Simulation summary

With DFT-HSE06, we obtain for the Te_{Si}–Au_{Si} pair in diamond cubic Si (remark: shallow levels aren't counted) a maximum stable charge of 1 e and a lowest stable charge state q_min of -1 e. With DFT-HSE06, we obtain for a vacancy of Zn next to interstitial H in InGaZnO4 (space group P2/m) (an ordered alloy) (remark: the host may rearrange around v_Zn–H_i(+2); a lower state of v_Zn–H_i(+2) may be missing; shallow levels aren't counted) a maximum stable charge of 2 e. Calculations on interstitial F next to interstitial H in monoclinic HfO2 (space group P21/c) with DFT-HSE06 (remark: F_i–H_i can rearrange into a lower defect; shallow levels aren't counted) yield a maximum stable charge of 1 e and a lowest stable charge state q_min of -2 e. With DFT-HSE06, we obtain for the Vac_{Hf}–Si_{Hf} pair in hafnon (HfSiO₄) (remark: the host may rearrange around Si_Hf–v_Hf(+3); shallow levels aren't counted) a maximum stable charge of 3 e. With DFT-HSE06, we obtain for the P_{In}–C_{P} pair in zinc blende InP (remark: shallow levels aren't counted) a maximum stable charge of 1 e and a lowest stable charge state q_min of -1 e. Calculations on F on O's site next to Sc on Zr's site in monoclinic ZrO2 (space group P21/c) with DFT-HSE06 (remark: shallow levels aren't counted) yield a maximum stable charge of 1 e and a lowest stable charge state q_min of 0 e. With DFT-HSE06, we obtain for the Hᵢ defect in α-quartz GeO₂ (space group P3₁21) (remark: shallow levels aren't counted) a maximum stable charge of 1 e. With DFT-HSE06, we obtain for the P_{Si}–La_{Zr} pair in zircon-type ZrSiO₄ (remark: shallow levels aren't counted) a maximum stable charge of 1 e and a lowest stable charge state q_min of -2 e. With DFT-HSE06, we obtain for the S_{N}–C_{N} pair in w-AlN (remark: shallow levels aren't counted) a maximum stable charge of 2 e and a lowest stable charge state q_min of 0 e. Calculations on the Vac_{O}–Mg_{Ti} pair in anatase (TiO₂) with DFT-HSE06 (remark: Mg_Ti–v_O(+2) is lower with its parts further apart; the host may rearrange around Mg_Ti–v_O(+2); shallow levels aren't counted) yield a maximum stable charge of 2 e. With DFT-HSE06, we obtain for the Na_{Mg}–Li_{Mg} pair in MgO (space group Fm3̄m) (remark: shallow levels aren't counted) a maximum stable charge of 0 e and a lowest stable charge state q_min of -2 e. With DFT-HSE06, we obtain for the Sc_{Si}–P_{Si} pair in 4H-SiC (remark: shallow levels aren't counted) a maximum stable charge of 1 e and a lowest stable charge state q_min of 0 e. With DFT-HSE06, we obtain for the Mg_{Ga} defect in hexagonal GaN (remark: shallow levels aren't counted) a maximum stable charge of 0 e and a lowest stable charge state q_min of -1 e. With DFT-HSE06, we obtain for P on C's site next to Sn on C's site in C (space group Fd-3m) (remark: shallow levels aren't counted) a maximum stable charge of 1 e. With DFT-HSE06, we obtain for the Hᵢ–F_{O} pair in cubic Sc₂O₃ (space group Ia3̄) (remark: shallow levels aren't counted) a maximum stable charge of 2 e and a lowest stable charge state q_min of -2 e.